Calculated properties

When YLuAl2O6 [P-3m1] is calculated with PBE, the volume of the unit cell (10 atoms) is 117.0 Å³. When In2SnBi2 [C2/m] is calculated with r2SCAN, the volume of the unit cell (Z = 4) is 589.3 Å³. We ran PET-OMat-S (machine-learned potential) on CrNi2PtN [P4/mmm] and found that its volume of the unit cell (Z = 1) is 56.56 Å³. We ran PBE on TaNiSi2 [Pmn21] and found that its volume of the unit cell (8 atoms) is 107.5 Å³. We ran r2SCAN on Mn2FeCoNi2 [P4mm] and found that its volume of the unit cell is 72.66 Å³ and its number of formula units Z is 1. When Zr2CN [Pmma] is calculated with rSCAN, the volume of the unit cell is 100.0 Å³ and the number of atoms in the cell is 8. When KGaSe2 [I4/mcm] is calculated with PBE, the volume of the unit cell is 440.3 Å³, the number of formula units Z is 4 and the volume per atom is 27.52 Å³. We ran PBEsol on LuSbO4 [C2/m] and found that its volume of the unit cell (24 atoms) is 355.3 Å³.